| Crystal | Symmetry | System | Functional | Remark | Result |
|---|---|---|---|---|---|
| MgInAlO4 | Cmcm | - | r²SCAN | - | ΔEf -2.60 eV atom⁻¹ |
| powellite (calcium molybdenum oxide) | - | C replacing O | r²SCAN with HSE06 band edges | further charges may be stable | 0–0 transition energy for electron capture starting from charge state +4 2.53 eV; structural relaxation energy after a defect of charge +4 captures an electron 0.84 eV; ⟨ħω⟩ (e⁻ capture, initial q = +4) 73 meV; HR factor S, lower limit (e⁻ capture, charge state +4) 11.5; classical ΔEb for nonradiative electron capture at charge +4 0.85 eV; peak emission energy Eem for electron capture at charge +4 (if radiative) 1.69 eV |
| Tl3MgIn3Br8 | R-3m | - | r²SCAN+rVV10 shifted to the HSE06 gap | - | computed offset of the absorption onset above the band gap 0.09 eV; threshold energy for direct absorption of 10 per micrometer 3.24 eV; coefficient of direct absorption for 589 nm light 0.00 per μm; ideal PCE at 0.5 μm absorber thickness (direct transitions only) 11.7 % |
| tetragonal YbZn11 | I4_1/amd | - | r²SCAN | - | imaginary part of the interband dielectric function at 3 eV 17; imaginary part of the interband dielectric function at 5 eV 3.7 |
| orthorhombic AgPbCuO4 | Imma | - | r²SCAN | - | a-axis electron effective mass 1.1 m_0; electron m* (∥ b) 1.9 m_0; electron effective mass along c 5.1 m_0 |
| trigonal Pt2SnVSe6 | P3m1 | - | r²SCAN+rVV10 | the magnetic order is undecided | net spin moment 0.14 μB per atom |
| tetragonal K4Ge9O20 | I4_1/a | - | r²SCAN | - | principal component of the electric field gradient at the potassium site -2.82 ×10²¹ V/m²; η of the EFG at K 0.08; K quadrupolar coupling magnitude 4.11 MHz; position of the highest-frequency peak in the potassium NQR spectrum 2.06 MHz |
| cubic LiAlSi(110) covered by cubic TmIn3(100) | - | - | r²SCAN+rVV10 with HSE06 band edges | this method failed a lab check: a barrier's change between two metals on one substrate; 4f levels left out | n-type barrier height 0.117 eV; p-type barrier height 0.346 eV |
| ErNi2P2 | I4/mmm | - | r²SCAN | - | real part of the dielectric function at 633 nm 1.5; imaginary part of the dielectric function at 633 nm 13 |
| rhombohedral caesium hexachloroantimonate | R-3 | -1.2% (0001) biaxial strain | r²SCAN | - | unit-cell parameter a 9.623 Å; c-axis lattice parameter 9.038 Å; density 3.212 g/cc; average nearest-neighbor distance ⟨dNN⟩ 2.554 Å; shortest Cl–X distance (X in the first shell) 2.394 Å; maximum first-shell bond length around chlorine 2.394 Å |
| monoclinic PbGe2Te3 | Cm | -1% (001) biaxial strain | r²SCAN | - | V/N 30.9 Å3/atom |
| tetragonal Sc5NiCu4(110) surface | P4/mmm | terminated by Sc5NiCu4 over Sc5NiCu4 | r²SCAN | - | perpendicular relaxation of the outermost nickel atoms away from the slab's central plane -0.33 Å; perpendicular relaxation of the outermost copper atoms away from the slab's central plane -0.24 Å |
| orthorhombic Pd3Ni4 | Imm2 | spin-polarized, FM | PBEsol | - | V/N 12.3 Å3/atom |
| triclinic PuSe2I2 | P-1 | - | r²SCAN+rVV10 | - | electron effective mass 28.00 m_0 |
| Cs2NaYbCl6 | Fm-3m | - | r²SCAN+rVV10 | - | ΔEf -2.43 eV atom⁻¹ |
| tetragonal Cd3SnSe4 | I-42m | at the lattice parameters of Cd3ZnSe4 | HSE06 | - | computed lowest direct band-gap energy E_dir 1.866 eV |
| trigonal BaRhSbO6 | P312 | 600 K | r²SCAN | - | frequency ω at which the normalized cumulative κL of 100 nm grains reaches 50% 63 cm^-1; frequency ω at which the normalized cumulative κL of 100 nm grains reaches 90% 247 cm^-1 |
| monoclinic La3C3Cl2 | P2_1/c | - | r²SCAN | - | elastic tensor component C11 105 GPa; elastic tensor component C12 43.0 GPa; elastic tensor component C13 31.5 GPa; elastic tensor component C22 98.8 GPa; elastic tensor component C23 29.3 GPa; elastic tensor component C33 91.5 GPa |
| monoclinic Ba2ZnO3 | C2/c | Eu replacing Ba, Wyckoff site 8f, x = 0.24, y = 0.1, z = 0.93 | r²SCAN with HSE06 band edges | - | unpaired-electron count n_unp at a net charge of +1 6; unpaired-electron count n_unp at a net charge of 0 7 |
| tetragonal ordered In0.6Ga0.4P0.8As0.2 | I-4m2 | - | GFN1-xTB (tight binding) | - | elastic tensor component C44 29.60 GPa; Poisson's ratio (Voigt–Reuss–Hill average) 0.329; empirical Vickers hardness estimate 3.992 GPa; polycrystalline longitudinal elastic wave velocity vl 4.754 km/s; isotropic aggregate VS 2.402 km/s; elastic-constant Debye temperature TD 275.1 K |
| trigonal TiFe2Ir3 | P-3m1 | - | r²SCAN | - | maximum local magnetic moment 3.21 μ_B; saturation magnetic polarisation Js 0.37 T; magnitude of the spin polarization at the Fermi level 42 %; energy by which FM order is favored over the best competing order -57 meV per magnetic atom |
| tetragonal VFe2Ni | P4/mmm | - | r²SCAN | - | volume dependence of the magnetic moment, ∂ln m/∂ln V 1.26; bulk modulus 172 GPa |
| orthorhombic ZnSiSbAs | I2_12_12_1 | - | HSE06 | - | computed lowest direct band-gap energy E_dir 1.048 eV |
| monoclinic Sr2VO(PO4)2 | Cc | - | r²SCAN+U | - | shear modulus G 57 GPa; modulus of elasticity 144 GPa |
| Hf3CoNi2 | P4/mmm | - | r²SCAN | - | unscreened free-carrier plasma energy ħω_p 4.84 eV; minimum unscreened plasma energy over polarizations 3.90 eV; lowest bulk plasmon energy 14.61 eV; absorptance averaged over the solar spectrum in the opaque limit 43 %; visible light transmission (VLT) through a 10 nm film 33 %; hyperbolic window width 0.00 eV |
| cubic LaPd3(111)/orthorhombic FeP2(001) junction | - | - | r²SCAN+rVV10 | - | shortest distance across the interface 2.39 Å; interface dipole Δ -1.54 eV |
| monoclinic Mg3Sc2Co2 | P2/m | - | PBEsol | - | computed bandgap energy 0.00 eV |
| monoclinic ordered Sc3AsTe1.5Se0.5 | C2/m | - | r²SCAN | - | wavelength of the dip in reflectivity 460 nm; reflectance R(λ_dip) 28 % |
| rhombohedral Au8Al3 | R-3c | - | r²SCAN | - | shear modulus G 37.4 GPa; modulus of elasticity 103 GPa; Poisson's ratio 0.38; density 14.9 g/cc; bulk modulus 144 GPa; universal anisotropy factor AU 0.13 |
| monoclinic BaMo2O4(PO4)2 | P2_1/c | free holes | r²SCAN with spin–orbit coupling | The holes are so heavy that they may hop rather than move in bands, which the calculation assumes | S at carrier concentration 1e+18 cm⁻³ and T = 300 K 774 μV/K; S at carrier concentration 1e+19 cm⁻³ and T = 300 K 575 μV/K; S at carrier concentration 1e+20 cm⁻³ and T = 300 K 377 μV/K; S at carrier concentration 1e+21 cm⁻³ and T = 300 K 178 μV/K |
| rhombohedral diindium sulfide | R-3m | - | r²SCAN+rVV10 | - | computed bandgap energy 0.00 eV |
| tetragonal SrZnSb2 | I4/mmm | - | r²SCAN+rVV10 | - | unscreened free-carrier plasma energy ħω_p 3.71 eV; minimum unscreened plasma energy over polarizations 0.66 eV; lowest bulk plasmon energy 13.00 eV; absorptance averaged over the solar spectrum in the opaque limit 52 %; visible light transmission (VLT) through a 10 nm film 51 %; hyperbolic window width 1.25 eV |